DFT results

Crystal & Space group & Theory & Result \\
\hline
PaZrI6 & P-31m & r2SCAN+rVV10 & unit cell volume (8 atoms) 329.4 Å³ \\
monoclinic calcium hafnium zirconium antimonide Ca$_{2}$HfZrSb$_{4}$ & P2/m & HSE06 & unit cell volume 224.1 Å³; number of formula units Z 1; volume per atom 28.01 Å³ \\